Calculated properties

Calculations on gold phosphide (Au3P11) (space group Cm) with DFT-r2SCAN yield a nonpolar reference energy per atom above the polar state of 143 meV/atom.

With r²SCAN+rVV10, we obtain for SiNF (space group Pmn21) a nonpolar reference energy per atom above the polar state of 253 meV/atom.